First-principles data

| formula | space group | functional | remark | result |
|---|---|---|---|---|
| SrMo4W2S8 | P-1, No. 2 | r2SCAN meta-GGA | doubtful: the cells may differ in a second way, such as a distortion that only some of them made, so their differences needn't come from the stated change | unit cell volume 291.0 Å³; number of atoms in the cell 15 |
| Cu3Sn | P63/mmc, No. 194 | BLYP | - | unit cell volume (8 atoms) 126.2 Å³ |
| KScGeTe3 | P21/m | r2SCAN+rVV10 | - | unit cell volume (12 atoms) 389.4 Å³ |
| Hf4AuZn | Cmmm, No. 65 | MACE-MPA-0 (machine-learned potential) | - | unit cell volume (Z = 2) 240.0 Å³ |
| Sr2LaCu | P4mm, No. 99 | DFT-LDA | - | unit cell volume 132.2 Å³; number of formula units Z 1 |
| KInTe2 | I4/mcm, No. 140 | DFT (PBE) | - | unit cell volume 579.2 Å³; number of formula units Z 4 |
| KAl6 | Pm-3m, No. 221 | DFT-LDA | - | unit cell volume 235.3 Å³; number of atoms in the cell 7 |
| zircon-type lutetium orthovanadate | - | HSE06 hybrid DFT | - | unit cell volume 307.4 Å³; number of formula units Z 4 |
| Sn5GeSi4 | Imm2, No. 44 | HSE06 hybrid DFT | - | unit cell volume 546.2 Å³; number of formula units Z 2 |
| Mg2STe | I-42d, No. 122 | PET-MAD-S 1.6 (machine-learned potential) | - | unit cell volume 442.2 Å³; number of atoms in the cell 16 |
| BaAgAl6 | P4/mmm, No. 123 | r2SCAN meta-GGA | - | unit cell volume (8 atoms) 172.6 Å³ |
| BaAuO2Br | Ama2, No. 40 | r2SCAN+rVV10 | - | unit cell volume (Z = 4) 432.8 Å³ |
| Ti4MoAu3 | P4/mmm, No. 123 | r2SCAN meta-GGA | - | unit cell volume 134.4 Å³; number of atoms in the cell 8 |
| CuFeSc2O5 | Pna21, No. 33 | r2SCAN+U | - | unit cell volume (Z = 4) 412.9 Å³; volume per atom 11.47 Å³ |
| SrMg2InGe | I4mm, No. 107 | r2SCAN meta-GGA | - | unit cell volume (10 atoms) 254.2 Å³ |
| WPt6Sn | P4/mmm, No. 123 | HSE06 hybrid DFT | - | unit cell volume (Z = 1) 125.8 Å³ |